Simulation summary

Calculations on C3 Mo2 Sc1 (#194) (spin-orbit: if heavy) with anisotropic Eliashberg theory in r²SCAN yield a superconducting temperature by anisotropic Eliashberg theory in r2SCAN, with any correction for spin-orbit coupling of 9.1 K.
Calculations on B1 Li3 O1 (#166) (spin-orbit: if heavy) with anisotropic Eliashberg theory in r²SCAN yield a superconducting temperature by anisotropic Eliashberg theory in r2SCAN, with any correction for spin-orbit coupling of 31.1 K.